WC run on diamond-cubic Ge finished: cell volume (8 atoms) = 184.0 Å³
DFT (r2SCAN) run on Ti₄RhAu (space group P4/mmm, No. 123) finished: cell volume (6 atoms) = 96.78 Å³, volume per atom = 16.13 Å³
DFT (r2SCAN) run on CsYSeTe (space group R3m, No. 160) finished: cell volume (hexagonal axes) = 434.3 Å³, number of formula units Z = 3
DFT (LDA) run on SnSiGe2 (space group Pmm2) finished: cell volume (4 atoms) = 96.83 Å³